Calculated properties

## Na3Ba2PaTe6 (C2/m)
r2SCAN+rVV10 results
volume: 36 Å³ per atom

## tetragonal SnVO4 (I41md, #109)
r2SCAN+U results
nearest neighbours (V–O): 1.92 Å
nearest neighbours (Sn–O): 2.02 Å

## half-Heusler MnNiSb
HSEsol results
magnetic moment: 1.4 μB per atom
experiment: saturation moment per atom 1.33 μB (C1_b half-Heusler)

## PtCoO2(01-12)/HoS(100) interface
r2SCAN+rVV10 results
work of separation: 2.59 J/m²
shortest distance across: 2.19 Å
contact potential: 2.60 eV

## triclinic La3TaO7 (P-1, #2)
r²SCAN results
shear modulus: 69.3 GPa
Young's modulus: 180 GPa
Poisson ratio: 0.30
density: 7.02 g/cm³
hydrostatic bulk modulus: 145 GPa
universal anisotropy index: 0.23

## Mg on GaSb(001)
r²SCAN results
interface energy: 0.13 J/m²

## cubic VFe4Zn (F-43m, #216)
r²SCAN results
colour CIELAB (L*): 81
colour CIELAB (a*): -1
colour CIELAB (b*): 2
colour CIELAB (C*): 2

## orthorhombic NaCuHfSeS2 (Cmcm, #63)
r2SCAN shifted to the HSE06 gap results
refractive index at long wavelengths: 2.72
electronic permittivity: 7.42
refractive index at 589 nm: 3.05
birefringence at long wavelengths: 0.437
birefringence at 589 nm: 0.566
onset of direct absorption at 1 per μm: 1.28 eV

## Ac3Si2S8I (C2/c), Zr on Ac's site, site 8f at 0.2 0.38 0.68
HSE06 results
transition level above valence band (+1/0): 1.98 eV
transition level below conduction band (+1/0): 2.03 eV
transition level above valence band (0/-1): 3.16 eV
transition level below conduction band (0/-1): 0.84 eV

## monoclinic LaScGeO5 (C2/c, #15), n-type conduction
r2SCAN + SOC results
Seebeck coefficient at 300 K (doping 1e+18 per cm³): -418 μV/K
Seebeck coefficient at 300 K (doping 1e+19 per cm³): -226 μV/K
Seebeck coefficient at 300 K (doping 1e+20 per cm³): -77 μV/K
Seebeck coefficient at 300 K (doping 1e+21 per cm³): -12 μV/K

## hexagonal PbSe (P63mc, #186)
r2SCAN + SOC results
remark: The undoped crystal's own electrons and holes change the coefficient by 10 μV/K or more up to 10¹⁸ per cm³ at 300 K, up to 10¹⁹ at 600 K and up to 10²⁰ at 900 K, and the second set's often at heavier doping and lower temperature too. Those values, of which some even have their sign reversed, hang on the gap, and on giving electrons and holes the same relaxation time. r2SCAN usually makes a gap too narrow. HSE06 gives these bands a gap of 0.11 eV
undoped Seebeck coefficient with scattering by density of states (300 K): 129 μV/K
undoped Seebeck coefficient with scattering by density of states (600 K): 52 μV/K
undoped Seebeck coefficient with scattering by density of states (900 K): 23 μV/K

## orthorhombic HfNiRhPt (Pmmm, #47)
r²SCAN results
states at the Fermi level: 0.42 per eV per atom

## Ga2Te5 (I4/m)
r²SCAN results
Frohlich mass (hole): 0.65 m_e
Frohlich mass (electron): 0.20 m_e

## AlSiSe (R-3m), at 600 K
r2SCAN+rVV10 results
cubic forces at classical thermal displacements percent of harmonic: 22
four phonon percent of heat carrying phonons scattering: 13
tunnelling percent of conductivity: 1

## MnHf29N40 (Cm)
r²SCAN results
bulk modulus: 204 GPa

## GaO (Immm)
HSE06 results
computed band gap: 3.0 eV

## orthorhombic GaCrMo2O8 (Cmm2, #35)
r2SCAN+U results
formation energy: -2.1 eV per atom

## orthorhombic SrSc2S4 (Pnma, #62), temperature: 600 K
r²SCAN results
frequency below which heat is carried (50%): 67 cm-1
frequency below which heat is carried (90%): 188 cm-1

## orthorhombic TiGeO4 (Cmmm, #65)
r2SCAN + SOC results
undoped conductivity over relaxation time (900 K): 0.00013 ×10¹⁸ per Ω m s

## trigonal ordered Zr0.25Ti0.75Zn2 (P3m1, #156), V_Ti^{×} defect (next to 3 Ti, 12 Zn and 1 Zr), vs. pure elements, 36 atoms/cell
MACE-MPA-0 (machine-learned potential) results
formation energy: 2.0 eV

## monoclinic ordered CuGaS0.5Te1.5 (C2, #5), sheared by +1.8% between the [100] and [010] axes
PBEsol results
energy relative to the unstrained cell: 0.993 meV/atom
shear stress: 0.725 GPa

## Co2Si(001)/HfS2(0001) interface
r2SCAN+rVV10 results
remark: this method failed a lab check: work of separation
work of separation: 0.88 J/m²

## triclinic CuMn3Cr2(PO4)6 (P1, #1)
r2SCAN+U results
nearest neighbours (P–O): 1.48 Å
nearest neighbours (Mn–O): 1.82 Å
nearest neighbours (Cu–O): 1.90 Å
nearest neighbours (Cr–O): 1.98 Å

## triclinic Sc2V2O7 (P-1, #2)
r2SCAN+U results
volume: 13 Å³ per atom

## orthorhombic Ta6Nb5Rh (Immm, #71)
r²SCAN results
formation energy: -0.1 eV per atom

## triclinic Cu2MnO5 (P-1, #2)
r2SCAN+U and HSE06 results
static dielectric constant: 13

## tetragonal La2VPt3Ge4 (P-4m2, #115)
r²SCAN results
states at the Fermi level per eV per atom of its element (La 5d): 0.33
states at the Fermi level per eV per atom of its element (La 4f): 0.050
states at the Fermi level per eV per atom of its element (V 3d): 0.56
states at the Fermi level per eV per atom of its element (Pt 5d): 0.14
states at the Fermi level per eV per atom of its element (Ge 4s): 0.035
states at the Fermi level per eV per atom of its element (Ge 4p): 0.18

## tetragonal Y6In3O2 (I4/mmm, #139)
r²SCAN results
highest phonon energy: 47 meV

## amorphous Al65Si19B16 oxynitride with 38% N
r2SCAN+rVV10 results
remark: a learned potential made the glass
longitudinal speed of sound: 8.48 km/s
transverse speed of sound: 4.75 km/s

## Ba2Zn2B6O13 (P-1), neutral Ba vacancy, site 2i at 0.08 0.45 0.34, Ba-rich
r²SCAN results
change of net moment: 0.0 μB

## tetragonal Ti3Au2 (I4/mmm, #139)
r²SCAN results
bulk modulus: 140 GPa

## ZnPo (F-43m)
Meep, on r2SCAN with the gap of HSE06 results
wire grid's extinction ratio at 365 nm: 22.9 dB
wire grid's transmittance at 365 nm: 68 %